formula	symmetry	theory	result
Lu2BiSbO6	R3	r²SCAN	computed direct gap Eg,dir 3.803 eV
tetragonal CuAg2Au	P4mm	r²SCAN	computed E_gap 0.0 eV